At the DFT-PBEsol level, NbVGa₆ (space group C2/m) shows a conventional cell volume of 239.9 Å³ and a number of formula units Z of 2.